Calculated properties

orthorhombic ordered Sc$_{0.5}$Al$_{0.5}$N in Pna2$_1$ by r2SCAN => max. principal κ$_L$ (300 K, BTE, r2SCAN) 43.20 W/mK
NaF in P63/mmc, temperature: 300 by r2SCAN => max. principal κ$_L$ (300 K, BTE, r2SCAN) 9.12 W/mK, Tr(κ$_L$)/3 of the isotopically pure material at 300 K (BTE, r2SCAN functional) 8.81 W/mK, relative weight of four-phonon processes in the scattering of heat-conducting phonons at 300 K (r2SCAN Boltzmann transport) 23.7 %, κ-weighted median phonon MFP (r2SCAN, BTE, 300 K) 9.9 nm, BTE-calculated LTC along the a axis at 300 K using r2SCAN 9.12 W/mK, lattice contribution to the thermal conductivity along b at 300 K (Boltzmann transport, r2SCAN meta-GGA) 9.12 W/mK [measured: NaF (cubic, Fm-3m): thermal conductivity 22 W/(m K) (single crystal, 250 K)]
tetragonal GePoO$_4$ in I4$_1$/a, temperature: 300 by r2SCAN => max. principal κ$_L$ (300 K, BTE, r2SCAN) 3.80 W/mK, Tr(κ$_L$)/3 of the isotopically pure material at 300 K (BTE, r2SCAN functional) 3.51 W/mK, relative weight of four-phonon processes in the scattering of heat-conducting phonons at 300 K (r2SCAN Boltzmann transport) 9.8 %, κ-weighted median phonon MFP (r2SCAN, BTE, 300 K) 5.9 nm, BTE-calculated LTC along the a axis at 300 K using r2SCAN 3.80 W/mK, lattice contribution to the thermal conductivity along b at 300 K (Boltzmann transport, r2SCAN meta-GGA) 3.80 W/mK
Cs2Ti2O5 in C2/m by r2SCAN => max. principal κ$_L$ (300 K, BTE, r2SCAN) 3.44 W/mK
monoclinic MgAg$_2$SiTeSe$_3$ in Cm by r2SCAN => max. principal κ$_L$ (300 K, BTE, r2SCAN) 0.89 W/mK
monoclinic Ga$_3$ScHO$_5$ in C2/m by r2SCAN => max. principal κ$_L$ (300 K, BTE, r2SCAN) 10.93 W/mK
tetragonal InZn$_2$AgTe$_4$ in I$\bar{4}$, temperature: 300 by r2SCAN => max. principal κ$_L$ (300 K, BTE, r2SCAN) 3.88 W/mK, Tr(κ$_L$)/3 of the isotopically pure material at 300 K (BTE, r2SCAN functional) 3.83 W/mK, relative weight of four-phonon processes in the scattering of heat-conducting phonons at 300 K (r2SCAN Boltzmann transport) 20.7 %, κ-weighted median phonon MFP (r2SCAN, BTE, 300 K) 142.7 nm, BTE-calculated LTC along the a axis at 300 K using r2SCAN 3.88 W/mK, lattice contribution to the thermal conductivity along b at 300 K (Boltzmann transport, r2SCAN meta-GGA) 3.88 W/mK